Simulation summary

ScAu2 [I4/mmm], (101) face, top layer Au, then Sc by r2SCAN -> direction-averaged surface stress (tensile positive) 0.7 N/m
HfO2 [Pca21], interstitial C by r2SCAN with HSE06 band edges -> zero-phonon transition energy for hole capture by the q = +1 defect 3.06 eV, Franck-Condon shift d_FC for capture of a hole by a center of charge +1 1.57 eV, average phonon energy ⟨ħω⟩ for hole trapping at a defect of charge +1 77 meV, lower-bound estimate of the Huang–Rhys parameter S for hole trapping in charge state +1 20.3, classical barrier height E_b for nonradiative h⁺ capture at q = +1 0.35 eV, luminescence band maximum for radiative capture of a hole by the defect with charge +1 1.49 eV
Gd10Lu3Sc3O24 [P-1] by r2SCAN+U ΔSCF, scaled to measurement -> est. first 4f-to-5d transition energy of Ce(III) in absorption 3.09 eV
Y2CuAl [Fm-3m] by LDA -> ΔE_f -0.29 eV per atom
SrCuP2O7 [P21/c] by r2SCAN -> magnetic moment per atom 0.00 μB per atom
Pt3Cu5 [Cmmm] by OFR2 (remark: doubtful: it includes the strain energy of another functional's geometry) -> ΔE_f -0.13 eV per atom
Cu2ZrSe3 [C2/m], conduction electrons by HSE06 + SOC -> S at carrier concentration 1e+18 cm⁻³ and T = 300 K -494 uV/K, S at carrier concentration 1e+19 cm⁻³ and T = 300 K -298 uV/K, S at carrier concentration 1e+20 cm⁻³ and T = 300 K -126 uV/K, S at carrier concentration 1e+21 cm⁻³ and T = 300 K -16 uV/K
C18H20N8NiO2 [P-1] by r2SCAN+rVV10 -> O–H nearest-neighbor distance 0.97 Å, N–H nearest-neighbor distance 1.03 Å, C–H nearest-neighbor distance 1.08 Å, C–N nearest-neighbor distance 1.16 Å, d_NN(C–C) 1.38 Å, Ni–C nearest-neighbor distance 1.83 Å
Ba2ZnSbN [P21/m], holes by r2SCAN + SOC (remark: The undoped crystal's own electrons and holes change the coefficient by 10 μV/K or more up to 10¹⁸ per cm³ at 600 K and up to 10¹⁹ at 900 K, and the second set's often at heavier doping and lower temperature too. Those values hang on the gap, and on giving electrons and holes the same relaxation time. r2SCAN usually makes a gap too narrow. HSE06 gives these bands a gap of 0.96 eV) -> max. power factor/τ (T = 300 K) 11 ×10¹⁰ W/(m K² s), max. power factor/τ (T = 600 K) 22 ×10¹⁰ W/(m K² s), max. power factor/τ (T = 900 K) 31 ×10¹⁰ W/(m K² s)
In3Ga2P3As2 [Imm2] by HSE06 -> calculated minimum direct band gap 1.144 eV
RbBi3O4Br2 [Amm2] by r2SCAN shifted to the HSE06 gap + SOC -> long-wavelength limit of the optical refractive index n_∞ 2.21, optical dielectric constant 4.89, n(589 nm) 2.33, long-wavelength Δn 0.187, Δn(589 nm) 0.227, Abbe coefficient 13
Ho2Cu(SO4)2(TeO3)2 [P-1], 600 K by r2SCAN -> third-order force as a percentage of the second-order force for classical thermal displacements 19, percent of heat-carrying phonon scattering due to four-phonon processes 24, percentage contribution of tunneling to thermal conductivity 33